DFT results

Calculations on Mn₂GeTe₃ (Pmn2₁, orthorhombic) with r2SCAN+rVV10 yield a net magnetisation per formula unit of 0.00 μ_B.

Calculations on Ta₂TiC₂ (P3̄m1, trigonal) with r2SCAN yield a net magnetisation per formula unit of 0.00 μ_B.

Calculations on ThIr5 (P6/mmm) with r2SCAN+rVV10 yield a net magnetisation per formula unit of 0.00 μ_B.

With PBE, we obtain for Ba2PbPtO6 (Fm-3m) a net magnetisation per formula unit of 0.6 μ_B.